First-principles data

At the r2SCAN+rVV10 level, HfP2S6 in R3 shows a mean Hf Bader volume of 12.7 Å3, a mean P Bader volume of 10.9 Å3 and a mean S Bader volume of 29.1 Å3.